Simulation summary

With SevenNet-l3i5 (machine-learned potential), we obtain for ZrNbCoSi₂ (No. 119) a formation energy of -0.60 eV/atom.
Calculations on Co3Ni2AgIn2 (R3m) with HSE yield a formation energy of -0.02 eV/atom.